{"compound": "Ni15SnGe4", "space_group": "P4/mmm", "method": "r2SCAN meta-GGA", "net spin moment (with spin-orbit coupling) [μB per formula unit]": 0.49}
{"compound": "Ac5Pu2S12", "space_group": "C2/m", "method": "r2SCAN+rVV10", "net spin moment (with spin-orbit coupling) [μB per formula unit]": 0.95}
{"compound": "monoclinic W5O11(PO4)2", "space_group": "P21/c, No. 14", "method": "r2SCAN+U", "net spin moment (with spin-orbit coupling) [μB per formula unit]": 1.81}
{"compound": "monoclinic K3Ce3HgSe8", "space_group": "C2/m, No. 12", "method": "r2SCAN+rVV10", "net spin moment (with spin-orbit coupling) [μB per formula unit]": 0.97}